DFT results

1. rhombohedral lanthanum aluminate, He_i diffusion, q=0: HSE06 ΔEm for 3D migration 0.89 eV
2. monoclinic hafnium oxide, oxygen diffusion via vacancies, q=+2: CCSD(T) embedded in RPA+ (remark: not checked against measurements) hopping barrier ΔE_mig (single hop, 3rd shortest distance, d = 2.65 Å) 0.94 eV
3. rock-salt titanium nitride, diffusion of the Cr_Ti-V_Ti complex: r2SCAN (remark: The lowest form has the vacancy as far from the guest as the definition allows, so they may repel, and be kept together only by the definition) ΔEm for 3D migration 3.77 eV, highest transition-state energy among solute hops 3.00 eV
4. zinc-blende ZnTe, Br_i diffusion, q=-1: RPA+ on HSE06's orbitals (remark: this method missed its lab check) ΔEm for three-dimensional migration 0.87 eV
5. zircon-type hafnium silicate, As_i diffusion, q=+3: HSE06 ΔEm for 3D migration 1.42 eV
6. rhombohedral ordered In0.5Al0.5As (R3m, no. 160), aluminum diffusion via vacancies, ion charge: 3, path: the easiest: r2SCAN+rVV10 on a learned potential's paths E_mig 1.74 eV
7. bcc tantalum, diffusion of the Ru_Ta-V_Ta complex: r2SCAN ΔEm for 3D migration 2.04 eV, highest transition-state energy among solute hops 2.04 eV, activation energy of the diffusion coefficient 4.82 eV, vacancy formation energy (Evf) 3.05 eV, Eb (solute–vacancy, positive = attractive) 0.26 eV
8. bixbyite yttrium oxide, Co_i diffusion, q=+1, unpaired electrons: 2: RPA+ on r2SCAN's orbitals (remark: this method missed its lab check) ΔEm for three-dimensional migration 1.09 eV
9. wurtzite aluminum nitride, diffusion of the Ga_Al-V_Al complex, q=-3: HSE06 Em in the (0 0 1) plane 2.22 eV, highest transition-state energy among solute hops 1.99 eV
10. zinc-blende gallium arsenide, diffusion of the P_As-V_As complex, q=-1: r2SCAN ΔEm for 3D migration 2.37 eV, highest transition-state energy among solute hops 2.37 eV
11. wurtzite gallium nitride, Ag_i diffusion, q=+1: HSE06 Em in the (0 0 1) plane 0.34 eV
12. InP, As migration by the vacancy mechanism, zinc-blende, on P's site, paired with a vacancy of P, charge +1: HSE06 (remark: this method missed its lab check) ΔEm for three-dimensional migration 2.49 eV
13. diamond-cubic germanium, Mo_i diffusion, q=+1, unpaired electrons: 1: r2SCAN (remark: The search reached its limit of time before it had tried every likely hop, so a lower path is likelier than usual; The program warned of excitonic_instability at the lowest form or on the highest hop, so an electronic state may not be the lowest; If the spin changes on the way, to 3 unpaired electrons, the barrier in r2SCAN could be as low as 0.68 eV; If the spin changes on the way, to 5 unpaired electrons, the barrier in r2SCAN in the smaller cell could be as low as 0.83 eV) ΔEm for three-dimensional migration 1.00 eV
14. double perovskite MoNiBa2O6, oxygen diffusion via vacancies, ion charge: -2, path: the easiest: r2SCAN+U on a learned potential's paths E_mig 1.44 eV
15. cuprite cuprous oxide, Sb_i diffusion, q=+1: r2SCAN (remark: The lowest form's or the saddle's largest moves, in the smaller cell and then in HSE06, add up to over 0.8 Å, so HSE06's value is less sure; In HSE06, in the smaller cell, the end of a hop relaxed to below the form that HSE06's barrier counts from, so that barrier may be too low by about 0.2 eV) ΔEm for 3D migration 0.57 eV
16. chalcopyrite zinc tin phosphide (I-42d, no. 122), zinc diffusion via vacancies, ion charge: 2, path: the easiest: HSE06 on a learned potential's paths E_mig 1.76 eV
17. bulk 2H-molybdenum disulfide, Pd_i diffusion, q=0: HSE06 (remark: this method missed its lab check) Em in the (0 0 1) plane 0.59 eV
18. fluorite-type calcium fluoride, Cu_i diffusion, q=+1: r2SCAN (remark: this method missed its lab check) ΔEm for three-dimensional migration 1.43 eV
19. ordered zinc-blende In0.5Ga0.5As, Be_i diffusion, q=+2: r2SCAN Em in the (0 0 1) plane 0.95 eV, upper bound on the 3D migration barrier 1.04 eV
20. zinc-blende boron nitride, Pd_i diffusion, q=0: r2SCAN ΔEm for 3D migration 2.34 eV
21. RhMn3N antiperovskite, nitrogen diffusion via vacancies, path: the easiest: r2SCAN on a learned potential's paths E_mig 2.26 eV
22. rutile tin dioxide, N_i diffusion, q=+3: HSE06 (remark: this method missed its lab check) migration energy along the [0 0 1] direction 0.64 eV
23. tetragonal strontium titanate, Ru_i diffusion, q=+1, unpaired electrons: 1: r2SCAN (remark: The search reached its limit of time before it had tried every likely hop, so a lower path is likelier than usual; The lowest form's or the saddle's largest moves, in the smaller cell and then in HSE06, add up to over 0.8 Å, so HSE06's value is less sure; this method missed its lab check) ΔEm for three-dimensional migration 1.85 eV
24. diamond-cubic silicon, N_i diffusion, q=-1: CCSD(T) embedded in RPA+ (remark: HSE06's gap at that k-point is only 0.20 eV in one structure, and the RPA is unsure at small gaps; HSE06's own value at that k-point differs by 0.67 eV from that with the cell's usual sampling, so the defect's levels disperse or its state differs; The program warned of excitonic_instability) ΔEm for three-dimensional migration 0.40 eV
25. zinc-blende gallium antimonide, Pd_i diffusion, q=0: HSE06 ΔEm for three-dimensional migration 0.33 eV
26. YOF, Y migration by the vacancy mechanism, rhombohedral, charge -3: RPA+ on r2SCAN's orbitals (remark: not checked against measurements) migration energy for a single jump over the shortest distance (3.58 Å) 3.40 eV
27. ordered zinc-blende Si0.5Ge0.5, Ca_i diffusion, q=+2: HSE06 ΔEm for 3D migration 1.57 eV
28. rhombohedral lithium tantalate, Ar_i diffusion, q=0: HSE06 ΔEm for 3D migration 2.49 eV
29. 3C-silicon carbide, Pd_i diffusion, q=0: r2SCAN (remark: this method missed its lab check) ΔEm for three-dimensional migration 1.86 eV
30. zinc-blende aluminum arsenide, Cu_i diffusion, q=+1: HSE06 ΔEm for three-dimensional migration 0.33 eV
31. ordered ferroelectric Hf0.5Zr0.5O2, Sb_i diffusion, q=+5: HSE06 (remark: The r2SCAN search in the smaller supercell gave a path whose top lies 0.3 eV above this path's highest saddle in that same cell; In r2SCAN the search met a form with two or more host atoms on other elements' sites, 2.4 eV under the path's top) Em in the (0 1 0) plane 2.84 eV
32. monoclinic CaAl2O4 (monocalcium aluminate) (P2_1/m, no. 11), oxygen diffusion via vacancies, ion charge: -2, path: the easiest: HSE06 on a learned potential's paths E_mig 1.06 eV